Computed values

crystal & space group & theory & remark & result \\
\hline
TiGe$_2$N$_4$ & R-3 & r2SCAN+rVV10 & - & total magnetic moment per formula unit 0.00 μB \\
Sc2Au3Sb3 & Imm2 & HSEsol & - & total spin moment per formula unit 0.00 μB \\
Mn$_2$AgAuCu$_2$Al$_2$ & P-4m2 & LDA & another spin order may be lower & total spin moment per formula unit 7.08 μB \\
SrPdBr$_5$ & C2/c & r2SCAN+rVV10 & - & magnetic moment 0.00 μB/formula unit \\
Li$_4$Cr$_3$Ti$_5$O$_{16}$ & Cm & r2SCAN+U & - & magnetic moment 1.00 μB per formula unit \\
Np$_2$Se$_4$S & P4$_2$/nmc & r2SCAN & the magnetic order is undecided & total spin moment 7.1 μB per formula unit \\
NbRhIrZn & F-43m & r2SCAN & - & total magnetic moment 0.71 μB per formula unit \\
Cu$_{10}$Fe$_2$Sb$_4$S$_{13}$ & I-42m & r2SCAN & - & total magnetic moment per formula unit 0.00 μB \\
LiCuZnAl$_2$Se$_2$S$_3$ & C222$_1$ & r2SCAN & - & total magnetic moment 0.00 μB per formula unit \\
Zr$_5$CN$_4$ & C2/m & r2SCAN & - & net magnetic moment 0.00 μB/formula unit \\
Cu$_2$SiTe$_3$ & Cc & HSE06 & - & magnetic moment 0.00 μB/formula unit \\
Ca$_2$EuAl$_3$Si$_3$ & P6$_3$/mmc & PBE+U & another spin order may be lower & magnetic moment 7.17 μB/formula unit \\
Fe$_2$CoSn & F-43m & BEEF-vdW & - & magnetic moment 5.64 μB per formula unit \\
BaSrRu$_2$O$_6$ & Amm2 & PBE & another spin order may be lower & total spin moment 1.00 μB/formula unit \\
VBN$_2$ & P-6m2 & rVV10 & not the ground state & total spin moment per formula unit 1.58 μB \\
Ag$_2$CdS$_2$ & P2$_1$/c & r2SCAN+rVV10 & - & magnetic moment 0.00 μB/formula unit \\
Y$_7$In$_8$VTe$_{16}$ & R-3m & HSEsol & - & net moment per formula unit 2.50 μB \\
potassium tetrachromate & C2 & r2SCAN & - & total spin moment per formula unit 0.00 μB \\
CoPtNi & P2/m & vdW-DF-cx & - & total magnetic moment 2.81 μB/formula unit \\
Er$_2$BiTe & R-3m & PBEsol & another spin order may be lower & magnetic moment 4.99 μB/formula unit \\
BiSb3F20 & C2 & r2SCAN+rVV10 & - & net moment per formula unit 0.00 μB \\
Sc2HfGe7Te12 & C2/m & r2SCAN+rVV10 & - & magnetic moment 0.00 μB per formula unit \\
PbMnF4 & I41/a & r2SCAN & - & total magnetic moment 0.00 μB per formula unit \\
CoPt$_4$ & I4/m & r2SCAN & - & total magnetic moment per formula unit 3.57 μB \\